Task: estimate the r2SCAN meta-GGA result for HfGa$_{2}$Ge (space group I4/mmm).
Answer: energy above hull 98 meV/atom, cohesive energy 4.28 eV/atom, states at Fermi level 0.57 per eV per atom, unenhanced Sommerfeld coefficient 5.36 mJ/(mol K²), density 9.50 g/cm³ and formation energy with spin-orbit coupling -0.301 eV/atom

Q: What does r2SCAN meta-GGA give for Sr2GaSi3 (space group Pmm2)?
A: The energy above hull is 26 meV/atom, the cohesive energy is 3.87 eV/atom, the states at Fermi level is 0.39 per eV per atom, the unenhanced Sommerfeld coefficient is 5.58 mJ/(mol K²) and the density is 3.92 g/cm³.

Q: What does r2SCAN meta-GGA give for BaCu$_{2}$Sn (space group R$\bar{3}$m)?
A: The energy above hull is 135 meV/atom, the cohesive energy is 3.56 eV/atom, the states at Fermi level is 0.33 per eV per atom, the unenhanced Sommerfeld coefficient is 3.12 mJ/(mol K²), the density is 6.40 g/cm³ and the formation energy with spin-orbit coupling is -0.287 eV/atom.

Q: What does r2SCAN meta-GGA give for Sr$_{2}$CoAsN (space group P4/mmm)?
A: The energy above hull is 61 meV/atom, the cohesive energy is 4.02 eV/atom, the states at Fermi level is 0.63 per eV per atom, the unenhanced Sommerfeld coefficient is 7.40 mJ/(mol K²) and the density is 5.03 g/cm³.

Q: What does r2SCAN meta-GGA give for Y$_{2}$Pt$_{9}$Ga (space group P4/mmm)?
A: The energy above hull is 16 meV/atom, the cohesive energy is 6.03 eV/atom, the states at Fermi level is 0.72 per eV per atom, the unenhanced Sommerfeld coefficient is 20.3 mJ/(mol K²), the density is 16.85 g/cm³ and the formation energy with spin-orbit coupling is -0.807 eV/atom.

Task: estimate the r2SCAN meta-GGA result for CaNiRh$_{2}$Ga$_{4}$ (space group R$\bar{3}$m).
Answer: energy above hull 69 meV/atom, cohesive energy 4.20 eV/atom, states at Fermi level 0.49 per eV per atom, unenhanced Sommerfeld coefficient 9.28 mJ/(mol K²) and density 7.32 g/cm³

Q: What does r2SCAN meta-GGA give for Pd$_{5}$ZnSi (space group P4/mmm)?
A: The energy above hull is 45 meV/atom, the cohesive energy is 4.31 eV/atom, the states at Fermi level is 0.36 per eV per atom, the unenhanced Sommerfeld coefficient is 6.02 mJ/(mol K²) and the density is 9.98 g/cm³.

Task: estimate the r2SCAN meta-GGA result for ordered Mg$_{0.2}$Zn$_{0.8}$Pt (space group P4/mmm).
Answer: energy above hull 6 meV/atom, cohesive energy 4.29 eV/atom, states at Fermi level 0.20 per eV per atom, unenhanced Sommerfeld coefficient 0.96 mJ/(mol K²), density 14.55 g/cm³ and formation energy with spin-orbit coupling -0.655 eV/atom

Task: estimate the r2SCAN meta-GGA result for LaNi$_{3}$Al$_{9}$ (space group R32).
Answer: energy above hull 14 meV/atom, cohesive energy 4.38 eV/atom, states at Fermi level 0.21 per eV per atom, unenhanced Sommerfeld coefficient 6.4 mJ/(mol K²) and density 4.32 g/cm³

Q: What does r2SCAN meta-GGA give for PtZn$_{6}$Ga$_{12}$ (space group R$\bar{3}$)?
A: The energy above hull is 85 meV/atom, the cohesive energy is 2.58 eV/atom, the states at Fermi level is 0.33 per eV per atom, the unenhanced Sommerfeld coefficient is 15.0 mJ/(mol K²), the density is 7.15 g/cm³ and the formation energy with spin-orbit coupling is -0.016 eV/atom.

Task: estimate the r2SCAN meta-GGA result for MgGaAl14 (space group Amm2).
Answer: energy above hull 70 meV/atom, cohesive energy 3.38 eV/atom, states at Fermi level 0.37 per eV per atom, unenhanced Sommerfeld coefficient 14.1 mJ/(mol K²) and density 2.99 g/cm³

Q: What does r2SCAN meta-GGA give for V$_{2}$CrFe (space group P4/mmm)?
A: The energy above hull is 0.0 meV/atom, the cohesive energy is 4.45 eV/atom, the states at Fermi level is 0.55 per eV per atom, the unenhanced Sommerfeld coefficient is 5.24 mJ/(mol K²) and the density is 6.87 g/cm³.

Task: estimate the r2SCAN meta-GGA result for Mg$_{3}$InGa$_{8}$ (space group P3m1).
Answer: energy above hull 125 meV/atom, cohesive energy 2.52 eV/atom, states at Fermi level 0.36 per eV per atom, unenhanced Sommerfeld coefficient 10.2 mJ/(mol K²) and density 5.40 g/cm³

Q: What does r2SCAN meta-GGA give for V$_{3}$Rh$_{3}$Pd$_{2}$ (space group Immm)?
A: The energy above hull is 51 meV/atom, the cohesive energy is 5.16 eV/atom, the states at Fermi level is 0.81 per eV per atom, the unenhanced Sommerfeld coefficient is 15.20 mJ/(mol K²) and the density is 10.13 g/cm³.

Task: estimate the r2SCAN meta-GGA result for Dy2RuB6 (space group Pbam).
Answer: energy above hull 0.0 meV/atom, states at Fermi level 0.08 per eV per atom, unenhanced Sommerfeld coefficient 1.80 mJ/(mol K²) and density 8.50 g/cm³

Q: What does r2SCAN meta-GGA give for Ti4SnS8 (space group R-3m)?
A: The energy above hull is 15 meV/atom, the cohesive energy is 4.89 eV/atom, the states at Fermi level is 0.47 per eV per atom, the unenhanced Sommerfeld coefficient is 14.3 mJ/(mol K²), the density is 3.39 g/cm³ and the formation energy with spin-orbit coupling is -1.382 eV/atom.

Q: What does r²SCAN+U give for La2Fe2O7 (space group Fd-3m)?
A: The energy above hull is 135 meV/atom, the states at Fermi level is 0.18 per eV per atom, the unenhanced Sommerfeld coefficient is 4.6 mJ/(mol K²) and the density is 5.94 g/cm³.

Q: What does r²SCAN+rVV10 give for La$_{8}$IrSe$_{4}$S$_{3}$ (space group R$\bar{3}$m)?
A: The energy above hull is 0.0 meV/atom, the cohesive energy is 6.01 eV/atom, the states at Fermi level is 0.51 per eV per atom, the unenhanced Sommerfeld coefficient is 19.4 mJ/(mol K²), the density is 6.57 g/cm³ and the formation energy with spin-orbit coupling is -2.162 eV/atom.

Q: What does r2SCAN meta-GGA give for U$_{3}$Co$_{2}$Si$_{7}$ (space group Cmmm)?
A: The energy above hull is 0.0 meV/atom, the cohesive energy is 5.38 eV/atom, the states at Fermi level is 0.52 per eV per atom, the unenhanced Sommerfeld coefficient is 14.5 mJ/(mol K²), the density is 8.69 g/cm³ and the formation energy with spin-orbit coupling is -0.524 eV/atom.

Q: What does r2SCAN meta-GGA give for Pt$_{9}$Cu$_{2}$In (space group P4/mmm)?
A: The energy above hull is 18 meV/atom, the cohesive energy is 5.33 eV/atom, the states at Fermi level is 0.82 per eV per atom, the unenhanced Sommerfeld coefficient is 23.0 mJ/(mol K²), the density is 18.41 g/cm³ and the formation energy with spin-orbit coupling is -0.198 eV/atom.

Task: estimate the r2SCAN meta-GGA result for V2Rh9Cu (space group P4/mmm).
Answer: energy above hull 14 meV/atom, cohesive energy 5.46 eV/atom, states at Fermi level 0.83 per eV per atom, unenhanced Sommerfeld coefficient 23.4 mJ/(mol K²) and density 11.27 g/cm³

Task: estimate the r2SCAN meta-GGA result for AgAuSn$_{3}$ (space group C2/c).
Answer: energy above hull 80 meV/atom, cohesive energy 3.19 eV/atom, states at Fermi level 0.33 per eV per atom, unenhanced Sommerfeld coefficient 3.85 mJ/(mol K²), density 9.29 g/cm³ and formation energy with spin-orbit coupling 0.018 eV/atom

Q: What does r2SCAN meta-GGA give for CeNiRhAs$_{2}$ (space group P4/nmm)?
A: The energy above hull is 43 meV/atom, the cohesive energy is 4.90 eV/atom, the states at Fermi level is 0.68 per eV per atom, the unenhanced Sommerfeld coefficient is 8.00 mJ/(mol K²) and the density is 8.53 g/cm³.

Task: estimate the r2SCAN meta-GGA result for NaYbMnS$_{3}$ (space group P2$_{1}$/m).
Answer: energy above hull 95 meV/atom, cohesive energy 4.10 eV/atom, states at Fermi level 0.81 per eV per atom, unenhanced Sommerfeld coefficient 11.52 mJ/(mol K²), density 4.60 g/cm³ and formation energy with spin-orbit coupling -1.584 eV/atom